HSE06+D3 gives TeAsBr (space group P3m1, #156) a theoretical min. direct gap of 1.607 eV, an isotropic shear modulus μ (Hill approximation) of 16.62 GPa, a Hill-averaged Young's modulus of 40.54 GPa, an energy relative to the C2/m phase of -22.32 meV atom⁻¹ and a Poisson's ratio from the Hill-averaged bulk and shear moduli of 0.220.